- Ni12ZnSn3 (P4/mmm): r2SCAN DOS at the Fermi level (SOC included) 0.64 per eV per atom
- Ti5Pt (Cmmm): r2SCAN DOS at the Fermi level (SOC included) 0.72 per eV per atom, cohesive energy with SOC 5.11 eV/atom
- CrRuIr2 (P4/mmm): r2SCAN DOS at the Fermi level (SOC included) 0.73 per eV per atom, cohesive energy with SOC 5.76 eV/atom
- ordered Hf2.5Ti0.5In (I4/mmm): r2SCAN DOS at the Fermi level (SOC included) 0.81 per eV per atom
- Y4InSnO (Cmcm): r2SCAN DOS at the Fermi level (SOC included) 0.61 per eV per atom
- Rh14IrCu (Amm2): r2SCAN DOS at the Fermi level (SOC included) 1.41 per eV per atom, cohesive energy with SOC 5.21 eV/atom
- La2IrCu3Sn4 (P-4m2): r2SCAN DOS at the Fermi level (SOC included) 0.48 per eV per atom
- Ho5Tl3 (I4/mcm): r2SCAN DOS at the Fermi level (SOC included) 0.49 per eV per atom
- Ta3Te4S2 (P3m1): r2SCAN+rVV10 DOS at the Fermi level (SOC included) 0.77 per eV per atom
- CoPtIrO6 (P-31c): r2SCAN+U DOS at the Fermi level (SOC included) 0.21 per eV per atom
- Ba2Pd6SnP (R-3m): r2SCAN DOS at the Fermi level (SOC included) 0.41 per eV per atom
- Hf6NS (R-3): r2SCAN DOS at the Fermi level (SOC included) 0.38 per eV per atom, cohesive energy with SOC 6.37 eV/atom
- Ba2CoAuN (P4/mmm): r2SCAN DOS at the Fermi level (SOC included) 0.44 per eV per atom
- Ba3GaPu2O9 (P-3m1): r2SCAN DOS at the Fermi level (SOC included) 0.33 per eV per atom
- Ag5Au6In (Immm): r2SCAN DOS at the Fermi level (SOC included) 0.29 per eV per atom
- MgPt2Al5 (Immm): r2SCAN DOS at the Fermi level (SOC included) 0.33 per eV per atom, cohesive energy with SOC 4.41 eV/atom